Computed values

At the DFT (PBEsol) level, CoNi2P (I-4) shows a unit cell volume (32 atoms) of 336.6 Å³.

At the MACE-MPA-0 (machine-learned potential) level, BiInLi2Cl6 (R-3) shows a unit cell volume (hexagonal axes) of 897.3 Å³ and a number of formula units Z of 3.